Task: estimate the r2SCAN result for the Hf/Cd2SeTe (001) interface.
Answer: interfacial energy γ -0.313 J/m²

Q: What does HSE06 give for a neutral vacancy on the lanthanum sublattice (next to 1 Ni and 6 Pt) in La4Pt3Ni (Pmm2, orthorhombic) (32-atom cell, from the pure elements) (remark: doubtful: it includes the strain energy of another functional's geometry)?
A: The formation energy E_f is 3.10 eV.

Task: estimate the r2SCAN result for Sn2GeSi (P-6m2, hexagonal).
Answer: a-axis lattice constant 4.281 angstrom and unit-cell edge length c 14.09 angstrom

Q: What does r2SCAN, from the Fermi surface give for Na2In3Ge (P3m1, trigonal)?
A: The ⟨ωp⟩ is 3.49 eV.

Q: What does r2SCAN give for TaMo2 (I4/mmm)?
A: The V/N is 16.3 Å³ per atom.

Task: estimate the PBEsol result for KNiO6I (P312, trigonal) (+1.2% uniaxial strain along [0001]).
Answer: median ħω of optical transitions 3.403 eV, E(ε) − E(0) 0.138 meV atom⁻¹ and uniaxial tensile stress (negative in compression) 0.614 GPa

Task: estimate the r2SCAN with HSE06 band edges result for MoB on CdS(0001) (remark: this method failed its lab check).
Answer: φBn 0.11 eV and φBp 2.06 eV

Q: What does r2SCAN give for Cu2InSeS2 (Cc, monoclinic)?
A: The stiffness coefficient c46 is -9.4 GPa.